We ran r²SCANh on Zn7Be24GeTe32 in P-42m and found that its total moment μ_tot is 0.00 μB per formula unit.